Simulation summary

r2SCAN+U shifted to the HSE06 gap gives TmYCr2O8 [#22] a refractive index at long wavelengths of 2.16, an electronic permittivity of 4.69, a refractive index at 589 nm of 2.54, a birefringence at long wavelengths of 0.173, a birefringence at 589 nm of 0.123 and an onset of direct absorption at 1 per μm of 2.32 eV. r2SCAN predicts that Nb4W2Mo3 [#164] ((0001)-plane biaxial strain: +1%, cell clamped out of plane) has an energy relative to the unstrained cell of 4.976 meV/atom and a mean in-plane stress, positive in tension of 5.020 GPa. r2SCAN gives La3YGa4 [P4/mmm] a nearest neighbours (Y–Ga) of 3.08 Å and a nearest neighbours (La–Ga) of 3.25 Å. r2SCAN predicts that Sr2Au3Ga4Al [#115] (remark: metallic, and in good metals electrons carry most of the heat) has a transverse sound speed of 1.76 km/s, a mean sound speed of 1.98 km/s, a Debye temperature of 213 K and a minimum lattice thermal conductivity of 0.52 W/(m K). r2SCAN gives a (010) slab of aluminium titanate (Al2TiO5) [#36] (terminated by O (out of AlO2) over Ti, O, O, Al, AlO (out of AlO2) and 2 O, from the bulk band edges) a surface electron affinity of 5.86 eV. r2SCAN gives EuB2S4 [#14] a bulk modulus of 52 GPa. r2SCAN+rVV10 gives La4PtTe2S [#10] an electrons per atom (filled shells, La 5d) of 2.1, a band centre from the Fermi level (filled shells, La 5d) of -2.76 eV, an electrons per atom (filled shells, La 4f) of 0.2, a band centre from the Fermi level (filled shells, La 4f) of -2.59 eV, an electrons per atom (filled shells, Pt 5d) of 8.8 and a band centre from the Fermi level (filled shells, Pt 5d) of -3.65 eV. r2SCAN+U gives the neutral point defect v(H) in NaFe3(SO4)2(OH)6 [#5] (H-rich growth conditions, 4c site at fractional coordinates (0.01, 0.28, 0.69)) a change of net moment of 1 μB.